Simulation summary

[r2SCAN+rVV10] La6As2PSe3 (C2/m): hyperbolic bandwidth = 0.00 eV, avg. Im ε_inter for λ from 800 to 2500 nm = 1.7